Calculated properties

Task: estimate the vdW-DF-C09 result for WSSe in P2/m.
Answer: unit cell volume (Z = 2) 113.0 Å³ and volume per atom 18.84 Å³

Q: What does MACE-MPA-0 (machine-learned potential) give for In8Sn3 in C2/m, no. 12 (remark: doubtful: it relaxed to a cell whose proportions differ from the given one's by over 8%)?
A: The unit cell volume is 602.1 Å³, the number of atoms in the cell is 22 and the volume per atom is 27.37 Å³.

Q: What does LDA give for Cd3Mg4O7 in Imm2?
A: The unit cell volume is 373.7 Å³ and the number of formula units Z is 2.

Q: What does HSE06+D3 give for AlTe (aluminum monotelluride) in R3m, no. 160?
A: The unit cell volume (hexagonal axes) is 351.8 Å³ and the number of atoms in the cell is 12.

Task: estimate the r2SCAN result for Ag2Au2Sn in P3m1, no. 156.
Answer: unit cell volume (5 atoms) 104.1 Å³

Task: estimate the HSE06 result for RuCuCo2Al4 in I4/mmm.
Answer: unit cell volume 193.9 Å³ and number of formula units Z 2

Task: estimate the PBEsol result for In4Bi in Cmce.
Answer: unit cell volume (Z = 4) 579.0 Å³ and volume per atom 28.95 Å³

Task: estimate the r2SCAN result for Ga3Pd in P42/mnm, no. 136.
Answer: unit cell volume 299.4 Å³ and number of formula units Z 4

Task: estimate the optB88-vdW result for CHfN2Ti2 in I4/mmm, no. 139.
Answer: unit cell volume 127.1 Å³ and number of atoms in the cell 12

Q: What does PBE give for AlK4NaS4 in I-4, no. 82?
A: The unit cell volume (Z = 2) is 595.2 Å³.

Task: estimate the r2SCAN result for BaCu2Sr3 in C2/m, no. 12.
Answer: unit cell volume 971.5 Å³, number of formula units Z 4 and volume per atom 40.48 Å³

Q: What does PBE give for CoNiTe2 in P-3m1, no. 164?
A: The unit cell volume (Z = 1) is 72.36 Å³.

Task: estimate the PET-MAD-S 1.6 (machine-learned potential) result for SnZn3Se3Te in R3m.
Answer: unit cell volume (hexagonal axes, 24 atoms) 656.7 Å³ and volume per atom 27.36 Å³

Task: estimate the PBE result for A15 Nb3Pb.
Answer: unit cell volume 154.7 Å³, number of formula units Z 2 and volume per atom 19.34 Å³

Q: What does PBEsol give for Pb2S3Sn in Imm2, no. 44?
A: The unit cell volume (12 atoms) is 301.3 Å³.

Q: What does PBEsol give for BiNaO6Sn2 in R3, no. 146?
A: The unit cell volume (hexagonal axes, Z = 3) is 390.5 Å³.

Q: What does MACE-MPA-0 (machine-learned potential) give for BeHg2MgTe4 in I-4, no. 82?
A: The unit cell volume is 519.1 Å³ and the number of formula units Z is 2.

Q: What does optB88-vdW give for AsIn4Sb3 in P-43m, no. 215?
A: The unit cell volume is 280.5 Å³, the number of formula units Z is 1 and the volume per atom is 35.06 Å³.

Q: What does r2SCAN give for Ga2PBi in I-42d?
A: The unit cell volume is 405.2 Å³, the number of formula units Z is 4 and the volume per atom is 25.32 Å³.

Q: What does GFN1-xTB (tight binding) give for Bi4SnTe7 in P-3m1, no. 164?
A: The unit cell volume (12 atoms) is 353.4 Å³.

Task: estimate the HSE06 result for C3Si3Sn2 in Pm, no. 6.
Answer: unit cell volume (Z = 1) 119.8 Å³

Task: estimate the r²SCANh result for Ba3HgO9Ta2 in P-3m1, no. 164.
Answer: unit cell volume 221.5 Å³, number of atoms in the cell 15 and volume per atom 14.77 Å³

Q: What does r²SCAN+rVV10 give for CoPd in Pm-3m, no. 221?
A: The unit cell volume is 27.17 Å³, the number of formula units Z is 1 and the volume per atom is 13.59 Å³.

Q: What does r²SCAN+rVV10 give for Na3Pu2SbSe6 in C2/m?
A: The unit cell volume (Z = 2) is 626.4 Å³.

Task: estimate the r²SCAN+rVV10 result for Pt3Te4 in P-3m1, no. 164.
Answer: unit cell volume 172.9 Å³, number of formula units Z 1 and volume per atom 24.70 Å³

Task: estimate the rev-vdW-DF2 result for C34H42N6NiS4 in P-1, no. 2.
Answer: unit cell volume (87 atoms) 867.1 Å³ and volume per atom 9.966 Å³

Task: estimate the PBE+D3(BJ) result for Sb (antimony) in Pm-3m, no. 221.
Answer: unit cell volume (1 atom) 28.81 Å³ and volume per atom 28.81 Å³

Q: What does r²SCAN+rVV10 give for Br4CaGe in C2/m, no. 12?
A: The unit cell volume (Z = 2) is 367.6 Å³ and the volume per atom is 30.63 Å³.

Q: What does r²SCAN+D3(BJ) give for MgBiSbO6 in P42nm?
A: The unit cell volume (18 atoms) is 213.2 Å³.

Task: estimate the r²SCAN+rVV10 result for NaInO2 (sodium indate) in R-3m, no. 166.
Answer: unit cell volume (hexagonal axes, Z = 3) 146.6 Å³

Task: estimate the r2SCAN result for Al3RuSc4 in P4/mmm, no. 123.
Answer: unit cell volume (8 atoms) 148.0 Å³

Task: estimate the r2SCAN result for BiP2Sc3 in P63/mmc, no. 194.
Answer: unit cell volume (12 atoms) 255.0 Å³